Ba4ZrIr2O12 in R-3m, #166 by r²SCAN -> gain of a spin spiral over the lowest collinear order 1.6 meV per magnetic atom, twist of the spin spiral 232 ° per nm, period of the spin spiral 16 Å, angle from collinear of the spiral's nearest spins that turn 67 °
Ni2Mo3O8 in P63mc, #186 by r²SCAN -> gain of a spin spiral over the lowest collinear order 0.0 meV per magnetic atom, twist of the spin spiral 0 ° per nm, angle from collinear of the spiral's nearest spins that turn 0.00 °